Computed values

Crystal & Symmetry & Theory & Magnetic moment [μB per atom] \\
\hline
Sc3FeCo2 & P4/mmm & r²SCAN & 0.4 \\